crystal	symmetry	system	theory	remark	result
Au4Ag2ZnCd	I4/mmm, no. 139	-	HSE03	-	density of states within about 0.2 eV of the Fermi level 0.226 states/eV per atom
Ti2CSi	Imm2, no. 44	-	r2SCAN	doubtful: the cells may differ in a second way, such as a distortion that only some of them made, so their differences needn't come from the stated change	density of states within about 0.2 eV of the Fermi level 0.818 states/eV per atom; mean Fermi velocity 2.148 10⁵ m/s; Drude plasma energy (mean over directions) 3.334 eV; resistivity times mean free path, ρλ (mean over directions) 11.67 10⁻¹⁶ Ω m²
TiPo	P63/mmc, no. 194	(10-10) surface, 9.7-Å-thick slab	rev-vdW-DF2	-	density of states within about 0.2 eV of the Fermi level 1.281 states/eV per atom
L12 TiAl3	-	-	r2SCAN	-	density of states within about 0.2 eV of the Fermi level 0.558 states/eV per atom; mean Fermi velocity 5.277 10⁵ m/s